Q: What does DFT-HSE06 give for TiNb3Ru in R3m?
A: The cell volume (hexagonal axes, Z = 3) is 246.7 Å³.

Q: What does DFT-r2SCAN give for La2Mo2Al2C in C2/m?
A: The unit cell volume is 290.9 Å³ and the number of formula units Z is 2.